Simulation summary

ZnBaS₂ [Pnma, orthorhombic] by r²SCAN+rVV10 => unit cell volume (Z = 4) 391.4 Å³
Co₁₁Mn₄Ge₅ [R-3m, rhombohedral] by r2SCAN => unit cell volume (hexagonal axes, 60 atoms) 691.2 Å³
FeWO₄ (ferrous tungstate) [Pc, monoclinic] by r²SCAN+U => unit cell volume 151.2 Å³, number of atoms in the cell 12
Ga₂FeMn [Pmmm, orthorhombic] by r2SCAN => unit cell volume (4 atoms) 53.84 Å³
AgCo₂Ta [P4/mmm, tetragonal] by PBE => unit cell volume (Z = 1) 54.60 Å³
FeScBi₂O₆ [R3, rhombohedral] by SevenNet-l3i5 (machine-learned potential) => unit cell volume (hexagonal axes) 403.5 Å³, number of atoms in the cell 30
Ti9Ta3Sn3C8Bi3 [Pm] by r2SCAN => unit cell volume (Z = 1) 404.0 Å³
Cu₂IrCoHf₂Sc₂ [P-4m2, tetragonal] by PBEsol => unit cell volume 128.5 Å³, number of atoms in the cell 8
GaInNAs [P3m1, trigonal] by PET-OMAD-S+D3(BJ) (machine-learned potential) => unit cell volume (Z = 3) 220.9 Å³
TbSb₃S₆ [P2₁/m, monoclinic] by r²SCAN+rVV10 => unit cell volume 488.6 Å³, number of formula units Z 2
CaSrBa₂P₂O [Cmme, orthorhombic] by HSE06 => unit cell volume (Z = 4) 756.5 Å³
Mn₃CrSn₂P₆O₂₄ [P1, triclinic] by r²SCAN+U => unit cell volume (Z = 1) 444.2 Å³
Ba₂GeO₄ (dibarium germanate) [Pna2₁, orthorhombic] by r²SCAN+rVV10 => unit cell volume (56 atoms) 935.2 Å³, volume per atom 16.70 Å³
Re2GaC [P-6m2] by PBEsol => unit cell volume (Z = 1) 48.88 Å³
β-brass (ZnCu) by PET-OMat-S (machine-learned potential) => unit cell volume (2 atoms) 25.92 Å³, volume per atom 12.96 Å³
CaCoIn5 [P4/mmm] by PBEsol => unit cell volume 153.0 Å³, number of atoms in the cell 7